Ga4ScY (Immm, No. 71) by r2SCAN meta-GGA => energy above hull 40 meV/atom, cohesive energy 3.91 eV/atom, states at Fermi level 0.40 per eV per atom, unenhanced Sommerfeld coefficient 5.58 mJ/(mol K²), density 5.80 g/cm³
Ca2Mg2Ni15 (R-3m, No. 166) by r2SCAN meta-GGA => energy above hull 33 meV/atom, cohesive energy 4.14 eV/atom, states at Fermi level 0.95 per eV per atom, unenhanced Sommerfeld coefficient 42.4 mJ/(mol K²), density 6.85 g/cm³
CuMg14MnO16 (P4/mmm) by r2SCAN+U => energy above hull 38 meV/atom, states at Fermi level 0.06 per eV per atom, unenhanced Sommerfeld coefficient 4.8 mJ/(mol K²), density 3.94 g/cm³
FeGa3La2 (P6_3/mmc, No. 194) by r2SCAN meta-GGA => energy above hull 172 meV/atom, cohesive energy 3.98 eV/atom, states at Fermi level 0.44 per eV per atom, unenhanced Sommerfeld coefficient 6.18 mJ/(mol K²), density 7.17 g/cm³
InO6PdSr2 (P2_1/c, No. 14) by r2SCAN meta-GGA => energy above hull 64 meV/atom, cohesive energy 4.57 eV/atom, states at Fermi level 0.54 per eV per atom, unenhanced Sommerfeld coefficient 12.8 mJ/(mol K²), density 6.24 g/cm³
Mo3Ti4Zn (Pmmm, No. 47) by r2SCAN meta-GGA => energy above hull 55 meV/atom, cohesive energy 4.75 eV/atom, states at Fermi level 1.09 per eV per atom, unenhanced Sommerfeld coefficient 20.48 mJ/(mol K²), density 7.23 g/cm³
Au2Cu8Ge (C2/m, No. 12) by r2SCAN meta-GGA => energy above hull 75 meV/atom, cohesive energy 3.76 eV/atom, states at Fermi level 0.31 per eV per atom, unenhanced Sommerfeld coefficient 8.0 mJ/(mol K²), density 10.8 g/cm³, formation energy with spin-orbit coupling 0.038 eV/atom
Pd5Au7 (C2/m) by r2SCAN meta-GGA => energy above hull 45 meV/atom, cohesive energy 3.77 eV/atom, states at Fermi level 0.40 per eV per atom, unenhanced Sommerfeld coefficient 11.4 mJ/(mol K²), density 15.97 g/cm³, formation energy with spin-orbit coupling -0.070 eV/atom
PtSe5Ta (Cmcm, No. 63) by r2SCAN+rVV10 => energy above hull 24 meV/atom, cohesive energy 4.60 eV/atom, states at Fermi level 0.20 per eV per atom, unenhanced Sommerfeld coefficient 3.29 mJ/(mol K²), density 8.04 g/cm³, formation energy with spin-orbit coupling -0.597 eV/atom
CoLa3 (Pnma, No. 62) by r2SCAN meta-GGA => energy above hull 29 meV/atom, cohesive energy 4.15 eV/atom, states at Fermi level 0.94 per eV per atom, unenhanced Sommerfeld coefficient 8.88 mJ/(mol K²), density 6.59 g/cm³
Ga2NbO9Sr3 (P-3m1, No. 164) by r2SCAN meta-GGA => energy above hull 57 meV/atom, cohesive energy 5.58 eV/atom, states at Fermi level 0.21 per eV per atom, unenhanced Sommerfeld coefficient 7.2 mJ/(mol K²), density 5.81 g/cm³
Cl8K3Pu2 (Cmmm, No. 65) by r2SCAN+rVV10 => energy above hull 45 meV/atom, cohesive energy 3.95 eV/atom, states at Fermi level 0.69 per eV per atom, unenhanced Sommerfeld coefficient 21.2 mJ/(mol K²), density 4.22 g/cm³, formation energy with spin-orbit coupling -2.320 eV/atom